DFT results

Crystal, Symmetry, System, Functional, Remark, Result
LaAlSi, "I-4m2, no. 119", -, r2SCAN, -, width of hyperbolic range 0.00 eV; mean interband ε2 from 800 to 2500 nm 38
SrLaAgS3, "Pnma, no. 62", -, r2SCAN+rVV10, -, field gradient Vzz (Ag) 2.03 ×10²¹ V/m²; field gradient's asymmetry (Ag) 0.96; field gradient Vzz (Sr) -1.88 ×10²¹ V/m²; field gradient's asymmetry (Sr) 0.25; quadrupole coupling size (Sr) 13.9 MHz; highest NQR line (Sr) 2.30 MHz
HgAu2F8, "P4/mcc, no. 124", conduction electrons, HSE06+SOC, -, highest power factor over relaxation time (600 K) 14 ×10¹⁰ W/(m K² s); highest power factor over relaxation time (900 K) 21 ×10¹⁰ W/(m K² s)
wurtz-stannite CCdTS, -, "In-for-Cd substitution, in the growth that favours it most", r2SCAN with HSE06 band edges, -, formation energy with Fermi level at valence band top (charge +1) -0.34 eV; formation energy with Fermi level at valence band top (charge 0) 0.78 eV
Ta2Pt3Zn, "P4/mmm, no. 123", -, r2SCAN, -, states at the Fermi level per eV per atom of its element (Ta 5d) 0.70; states at the Fermi level per eV per atom of its element (Pt 5d) 0.27; states at the Fermi level per eV per atom of its element (Zn 3d) 0.005
(Nb2O5)0.429(TiO2)0.271(HfO2)0.186(ZrO2)0.114 glass, -, -, r2SCAN+rVV10, a learned potential made the glass, Cahill-Pohl minimum thermal conductivity at 300 K 0.93 W/(m K); Cahill-Pohl minimum thermal conductivity at high temperature 1.0 W/(m K); longitudinal speed of sound 5.02 km/s; transverse speed of sound 2.73 km/s
Sn5SSe3Te, "R3m, no. 160", -, HSE06, -, theoretical smallest direct gap 0.346 eV
YAg2Ga, P63/mmc, -, r2SCAN, -, quadrupole coupling size (Ga) 32.1 MHz; highest NQR line (Ga) 16.1 MHz
Zr5InBi3, "P63/mcm, no. 193", -, r2SCAN, -, plasma frequency 2.14 eV; rms Fermi velocity 3.20 ×10⁵ m/s; resistivity times mean free path 36.9 ×10⁻¹⁶ Ω m²; lowest plasma frequency 2.09 eV; highest plasma frequency 2.22 eV; resistivity times mean free path along best axis 35.3 ×10⁻¹⁶ Ω m²
HgBe4Se5, "Cc, no. 9", -, r2SCAN+rVV10, -, magnetic moment 0.00 μB per atom
ZnIn2SnP4, "I-42m, no. 121", hole transport, HSE06+SOC, -, "highest power factor over relaxation time (with a coefficient of at least 100 microvolt per K, 300 K) 13 ×10¹⁰ W/(m K² s)"
Ni2SnBi, Pmmn, -, r2SCAN, -, mean Bader basin volume (Ni) 13.9 Å³; mean Bader basin volume (Sn) 20.4 Å³; mean Bader basin volume (Bi) 23.9 Å³